DFT results

When (NO)(SO3Cl) in P21/c is calculated with r²SCAN+rVV10, the electron DOS effective mass is 21 mₑ, the effective DOS N_c (T = 300 K) is 2.4e+21 cm⁻³, the energy of the next conduction band above the lowest one is 0.00 eV, the hole eff. mass is 11 mₑ, the hole density-of-states effective mass is 17 mₑ and the N_V (300 K) is 1.8e+21 cm⁻³.

We ran r²SCAN+rVV10 on Cs3KAg2H6 in P-3m1 and found that its electron DOS effective mass is 2.2 mₑ, its effective DOS N_c (T = 300 K) is 8.3e+19 cm⁻³, its energy of the next conduction band above the lowest one is 0.47 eV, its hole eff. mass is 1.0 mₑ, its hole density-of-states effective mass is 1.5 mₑ and its N_V (300 K) is 4.8e+19 cm⁻³.

We ran hybrid DFT (HSE06) on Li2SnPbBr6 in Pm and found that its mixing energy relative to LiSnBr3 and LiPbBr3 in the P21/m structure is 0.469 meV/atom.

We ran DFT (r2SCAN) on strontium nickel iridium boride (SrNiIrB2) in I-4m2 and found that its Sr 4d PDOS at E_F (states/eV/Sr atom) is 0.33, its Ni 3d PDOS at E_F (states/eV/Ni atom) is 0.32, its Ir 5d PDOS at E_F (states/eV/Ir atom) is 0.37 and its B 2p PDOS at E_F (states/eV/B atom) is 0.23.

We ran DFT (r2SCAN) on intermetallic RhZnGa in Pmmm and found that its elastic stiffness C44 is 19.9 GPa, its elastic stiffness C55 is 60.9 GPa and its elastic stiffness C66 is 77.1 GPa.

We ran r²SCAN shifted to the HSE06 gap on Al2MoO4(SeO3)2 in Pnma and found that its index of refraction along a at a wavelength of 589 nm is 1.88, its index of refraction along b at a wavelength of 589 nm is 2.06 and its RI at 589 nm (along c) is 1.92.

When BaSrNBr in R3m is calculated with r²SCAN+rVV10, the electron effective mass m* is 0.68 mₑ.

We ran DFT (r2SCAN) on intermetallic Ba8RhPt2Sn in Cmmm and found that its theoretical band-gap energy (incl. SOC) is 0.00 eV.